Calculated properties

Crystal; Symmetry; Case; Functional; NH3 adsorption energy at a metal or metalloid cation site [eV]
InCrO3 (11-20); R3c; on: cation; r2SCAN; -1.48